Calculated properties

Ca2Rh5Sn4 (space group No. 69) / r2SCAN / computed band gap 0.0 eV
Y3ZnAl2 (space group P4/mmm), (001) surface, ending in Zn over Y / r2SCAN / work function 4.2 eV
Sr2RhF7 (space group No. 14) / r2SCAN / vibrational free energy (50 K) 48 meV/atom / vibrational free energy (100 K) 45 meV/atom / vibrational free energy (200 K) 31 meV/atom / vibrational free energy (298 K) 8 meV/atom / vibrational free energy (600 K) -101 meV/atom / vibrational free energy (1000 K) -304 meV/atom
Ba3MnPaS6 (space group R-3c) / r²SCAN+rVV10 / energy above hull 0.0 meV/atom / cohesive energy 5.36 eV/atom / density 5.14 g/cm³ / formation energy with spin-orbit coupling -2.121 eV/atom
V3WMo3 (space group P21/m) / r2SCAN / electrons per atom (filled shells, V 3d) 3.9 / band centre from the Fermi level (filled shells, V 3d) -1.58 eV / electrons per atom (filled shells, W 5d) 5.0 / band centre from the Fermi level (filled shells, W 5d) -2.32 eV / electrons per atom (filled shells, Mo 4d) 5.3 / band centre from the Fermi level (filled shells, Mo 4d) -2.48 eV
PtNb2S6 (space group C2/m), +1.2% biaxial strain in the (001) plane / GFN1-xTB (tight binding) / density of states within about 0.2 eV of the Fermi level 0.244 states/eV per atom
I4/mmm MoSi2(001) on F-43m ScNiBi(100) / r²SCAN+rVV10 (remark: this method failed a lab check: work of separation) / work of separation 2.67 J/m²
TiTaCr (space group No. 74) / r2SCAN / interband ε2 (3 eV) 20 / interband ε2 (5 eV) 12
RuMo4Ni (space group P3m1), at 5 GPa / SOGGA / density of states within about 0.2 eV of the Fermi level 0.931 states/eV per atom
wurtzite AlN (space group P63mc), Ge on Al's site next to Ge on Al's site / PBE0 (remark: the host may rearrange around Ge_Al–Ge_Al(-2)) / transition level above valence band (0/-2) 5.46 eV
double perovskite La2MgGeO6, free carriers (electrons) / r²SCAN with spin–orbit coupling / highest power factor over relaxation time (300 K) 9.2 ×10¹⁰ W/(m K² s) / highest power factor over relaxation time (600 K) 15 ×10¹⁰ W/(m K² s) / highest power factor over relaxation time (900 K) 15 ×10¹⁰ W/(m K² s)
chalcopyrite BeGeN2, Mn_Ge defect / r²SCAN with HSE06 band edges / zero phonon line (electron capture at charge +1) 2.44 eV / relaxation energy (electron capture at charge +1) 0.65 eV / mean phonon energy (electron capture at charge +1) 92 meV / lower bound on the Huang Rhys factor (electron capture at charge +1) 7.1 / emission peak if radiative (electron capture at charge +1) 1.79 eV
K2Si2O5 (space group Cc), O vacancy, site 4a at 0.4 0.08 0.22, in the growth that favours it most / r²SCAN with HSE06 band edges (remark: further charges may be stable) / formation energy with Fermi level at valence band top (charge +2) -5.22 eV / formation energy with Fermi level at valence band top (charge +1) -1.88 eV / formation energy with Fermi level at valence band top (charge 0) 0.75 eV
Ba4ZnTiTa2O12 (space group P4/mmm) / r2SCAN / shear modulus 91.3 GPa / Young's modulus 231 GPa / Poisson ratio 0.26 / density 7.51 g/cm³ / hydrostatic bulk modulus 163 GPa / universal anisotropy index 0.17
Ti2Cr4Si5 (space group Ibam) / r2SCAN / largest spin moment within a sphere 1.24 μB / best other order less best altermagnet -35 meV per magnetic atom
RuIn3 (space group P42/mnm) / r2SCAN / bulk modulus 94 GPa
HfZr2S2Te4 (space group No. 8) / rVV10 / volume 29 Å³/atom
RbTl2Np3O12 (space group R-3m) / r2SCAN / energy above hull 71 meV/atom / cohesive energy 5.24 eV/atom / density 7.21 g/cm³ / formation energy with spin-orbit coupling -2.374 eV/atom
Ni0.5Fe0.5Ta2O6 (space group No. 136), random mixed crystal / r²SCAN+U / mean sizes of spin moments in atomic spheres (Fe) 3.48 μB / mean sizes of spin moments in atomic spheres (Ni) 1.72 μB
orthorhombic perovskite terbium scandate / vdW-DF2 / energy of formation -3.9 eV/atom
Zr2Zn2GaGe (space group No. 187) / PBEsol / lowest optical phonon at the zone centre (negative if imaginary) 72.29 cm⁻¹
LiLa2NbO6 (space group P21/c) / r²SCAN+U / energy of formation -3.4 eV/atom
amorphous 20.5La2O3-39.7ZrO2-16.4Al2O3-23.3HfO2 (mol%) / r2SCAN (remark: a learned potential made the glass) / static dielectric constant 20.166
K3Sc(PO4)2 (space group No. 147) / HSE06 / computed least direct gap 6.46 eV / computed band gap with spin-orbit coupling 6.38 eV
K3Mn2GeCl9 (space group P-3m1) / r²SCAN+U+rVV10 shifted to the HSE06 gap / refractive index at long wavelengths 1.85 / electronic permittivity 3.42 / refractive index at 589 nm 1.90 / birefringence at long wavelengths 0.000 / birefringence at 589 nm 0.003 / Abbe number 21
NdTe(100)/LaPt2(100) stack / r²SCAN+rVV10 / work of separation 1.49 J/m² / shortest distance across 2.70 Å / contact potential -0.53 eV
CuMg2(PO4)2(010) (space group No. 2), terminated by half a layer of Cu over O / r2SCAN / moment within spheres of topmost atoms (Cu) 0.62 μB
ordered Sb1.5As2.5Ga (space group No. 160) / r2SCAN (remark: doubtful: it relaxed to a cell whose proportions differ from the given one's by over 8%) / volume 31 Å³/atom
La5PtSe4 (space group No. 139) / r²SCAN+rVV10 / shear modulus 34.5 GPa / Young's modulus 89.7 GPa / Poisson ratio 0.30 / density 7.14 g/cm³ / hydrostatic bulk modulus 75.6 GPa / universal anisotropy index 1.8
Sr2CaWO6 (space group No. 14), Ni_W defect / r²SCAN with HSE06 band edges (remark: further charges may be stable) / transition level above valence band (-1/-2) 1.70 eV / transition level below conduction band (-1/-2) 2.93 eV / transition level above valence band (-2/-3) 3.76 eV / transition level below conduction band (-2/-3) 0.87 eV / transition level above valence band (-3/-4) 4.15 eV / transition level below conduction band (-3/-4) 0.48 eV
Ba3Al(BO3)3 (space group No. 148), at 300 K / r2SCAN / lattice thermal conductivity within one 100 nm grain (a) 1.9 W/(m K) / lattice thermal conductivity within one 100 nm grain (b) 1.9 W/(m K) / lattice thermal conductivity within one 100 nm grain (c) 2.8 W/(m K)
Mn2Ru3Al (space group No. 65) / r2SCAN / field gradient Vzz (Mn) 0.27 ×10²¹ V/m² / field gradient's asymmetry (Mn) 0.42 / quadrupole coupling size (Mn) 2.15 MHz / highest NQR line (Mn) 0.624 MHz / field gradient Vzz (Al) 0.43 ×10²¹ V/m² / field gradient's asymmetry (Al) 0.23